Formula & Symmetry & System & Theory & Remark & Result \\
\hline
BaSb2Se4 & P21/c & Sb_Se center, site 4e at 0.4 0.08 0.4 & DD-RSH-CAM & further charges may be stable & double donor level (+1/+2) above Ev 0.18 eV; double donor level (+1/+2) below Ec 1.55 eV; transition level (-1/+1) above Ev 0.65 eV; transition level (-1/+1) below Ec 1.08 eV \\
zinc-blende gallium(III) antimonide & - & V_Sb center & r²SCAN+rVV10 with HSE06 band edges & further charges may be stable & transition level (-1/+1) above Ev 0.26 eV; transition level (-1/+1) below Ec 0.61 eV; double acceptor level (-2/-1) above Ev 0.66 eV; double acceptor level (-2/-1) below Ec 0.21 eV; triple acceptor level (-3/-2) above Ev 0.74 eV; triple acceptor level (-3/-2) below Ec 0.14 eV \\
AlGeS3Tl & P21/m & F_S center, site 2e at 0.59 0.25 0.91 & r²SCAN with HSE06 band edges & - & donor level (0/+1) above Ev 0.97 eV; donor level (0/+1) below Ec 0.14 eV \\
rhombohedral BaTiO3 & R3m & Ru on Ti's site & HSE & - & triple donor level (+2/+3) above Ev 0.25 eV; triple donor level (+2/+3) below Ec 3.95 eV; double donor level (+1/+2) above Ev 0.59 eV; double donor level (+1/+2) below Ec 3.62 eV; donor level (0/+1) above Ev 1.97 eV; donor level (0/+1) below Ec 2.23 eV \\
zinc carbodiimide & I-42d & P_N center & HSE & - & triple donor level (+2/+3) above Ev 0.16 eV; triple donor level (+2/+3) below Ec 4.76 eV; transition level (0/+2) above Ev 0.84 eV; transition level (0/+2) below Ec 4.08 eV \\
indium gallium zinc oxide & P2/m & Sn_Ga-V_Ga pair, an ordered alloy & PBE0 & the host may rearrange around Sn_Ga–v_Ga(+1) & transition level (-2/+1) above Ev 1.68 eV \\
CdCu2S2SnTe2 & Fmm2 & N_Te center & r²SCAN+rVV10 with HSE06 band edges & - & acceptor level (-1/0) above Ev 0.03 eV; acceptor level (-1/0) below Ec 0.53 eV \\
AsPSiZn & Cc & Si_Zn center & r²SCAN with HSE06 band edges & - & double donor level (+1/+2) above Ev 1.23 eV; double donor level (+1/+2) below Ec 0.58 eV; donor level (0/+1) above Ev 1.58 eV; donor level (0/+1) below Ec 0.23 eV \\
m-hafnium dioxide & - & La_Hf-Mg_Hf pair & HSE & the host may rearrange around La_Hf–Mg_Hf(+2); the host may rearrange around La_Hf–Mg_Hf(0) & transition level (0/+2) above Ev 0.19 eV; transition level (0/+2) below Ec 5.50 eV \\
chalcopyrite magnesium silicon diphosphide & - & Si_Mg center & HSE & further charges may be stable & double donor level (+1/+2) above Ev 1.32 eV; double donor level (+1/+2) below Ec 0.68 eV; donor level (0/+1) above Ev 1.62 eV; donor level (0/+1) below Ec 0.38 eV \\
rutile GeO2 & P42/mnm & Si on Ge's site next to a vacancy of Ge & r²SCAN & the host may rearrange around Si_Ge–v_Ge(0); Si_Ge–v_Ge can rearrange into a lower defect & transition level (-2/0) above Ev 0.52 eV \\
TiGeO4 & Cmmm & Sb on Ge's site & DD-RSH-CAM & further charges may be stable & donor level (0/+1) above Ev 3.59 eV \\
amorphous Al2MgO4 & - & N_i center, mean over sites & r²SCAN & the same calculation in HSE06 failed its lab check; a learned potential made the glass & transition level (-3/-1) above Ev 2.35 eV; transition level (-3/0) above Ev 2.10 eV \\
CdMg2O3 & P-3m1 & V_Cd center & r²SCAN with HSE06 band edges & - & double acceptor level (-2/-1) above Ev 1.27 eV; double acceptor level (-2/-1) below Ec 2.37 eV \\
amorphous SiO2 & - & As on O's site, mean over sites & r²SCAN & the same calculation in HSE06 failed its lab check; a learned potential made the glass & donor level (0/+1) above Ev 1.77 eV; acceptor level (-1/0) above Ev 4.18 eV \\
defect spinel O8Ti3Zn2 & - & V_Zn center & r²SCAN with HSE06 band edges & further charges may be stable & transition level (-2/+2) above Ev 1.42 eV; transition level (-2/+2) below Ec 2.99 eV \\
galena (lead sulphide) & - & Pb_S center & r²SCAN+rVV10 with HSE06 band edges & further charges may be stable & transition level (0/+4) above Ev 0.32 eV; transition level (0/+4) below Ec 0.49 eV; acceptor level (-1/0) above Ev 0.46 eV; acceptor level (-1/0) below Ec 0.35 eV \\
CsLiCN2 & P2/c & Li vacancy & r²SCAN with HSE06 band edges & further charges may be stable & acceptor level (-1/0) above Ev 0.87 eV; acceptor level (-1/0) below Ec 3.14 eV \\
BeSeO3·H2O & P212121 & S_O center, site 4a at 0.21 0.83 0.88 & DD-RSH-CAM & - & double acceptor level (-2/-1) above Ev 7.41 eV; double acceptor level (-2/-1) below Ec 1.49 eV \\
β-trisilicon tetranitride & P63/m & Ti_Si-H_i pair & PBE0 & some electrons of Ti_Si–H_i(-3) may be the host's own & triple acceptor level (-3/-2) above Ev 6.04 eV \\
Sr2ZnWO6 & P21/c & Zn on W's site & r²SCAN with HSE06 band edges & further charges may be stable; The perfect crystal gains by a distortion that a defect or a carrier set off in another calculation, so it is probably unstable at 0 K, and these numbers are for the undistorted form & double acceptor level (-2/-1) above Ev 1.54 eV; double acceptor level (-2/-1) below Ec 3.04 eV \\
Ba2HfS2Se2 & I4/mmm & N_Se center & r²SCAN+rVV10 with HSE06 band edges & further charges may be stable & acceptor level (-1/0) above Ev 0.56 eV; acceptor level (-1/0) below Ec 0.84 eV \\
N10Si7Sr & Pc & N_i center & HSE & - & double donor level (+1/+2) above Ev 1.06 eV; double donor level (+1/+2) below Ec 4.26 eV; donor level (0/+1) above Ev 1.65 eV; donor level (0/+1) below Ec 3.67 eV; acceptor level (-1/0) above Ev 2.79 eV; acceptor level (-1/0) below Ec 2.53 eV \\
Ga4O8Ti & C2/m & Ga_Ti center & DD-RSH-CAM & - & donor level (0/+1) above Ev 1.55 eV; donor level (0/+1) below Ec 4.30 eV; acceptor level (-1/0) above Ev 2.09 eV; acceptor level (-1/0) below Ec 3.76 eV \\